Simulation summary

r2SCAN+U run on trigonal Sr₃CeFe₂O₉ (space group P3̄m1, No. 164) (remark: metallic, and in good metals electrons carry most of the heat) finished: bulk over shear modulus = 1.91, longitudinal sound speed = 6.44 km/s, transverse sound speed = 3.58 km/s, mean sound speed = 3.99 km/s, Debye temperature = 503 K, minimum lattice thermal conductivity = 1.4 W/(m K)
r2SCAN+rVV10 run on triclinic C₃₀H₃₂N₂ (space group P1̄, No. 2) finished: bulk over shear modulus = 2.65, longitudinal sound speed = 3.67 km/s, transverse sound speed = 1.84 km/s, mean sound speed = 2.06 km/s, Debye temperature = 297 K, minimum lattice thermal conductivity = 0.95 W/(m K)
r2SCAN+U run on rhombohedral Co₂Fe₃W(PO₄)₆ (space group R3, No. 146) finished: bulk over shear modulus = 2.58, longitudinal sound speed = 7.44 km/s, transverse sound speed = 3.76 km/s, mean sound speed = 4.22 km/s, Debye temperature = 545 K, minimum lattice thermal conductivity = 1.6 W/(m K)
r²SCAN run on monoclinic LaTiOSe₂ (space group C2/m, No. 12) finished: bulk over shear modulus = 1.94, longitudinal sound speed = 5.11 km/s, transverse sound speed = 2.82 km/s, mean sound speed = 3.15 km/s, Debye temperature = 346 K, minimum lattice thermal conductivity = 0.82 W/(m K)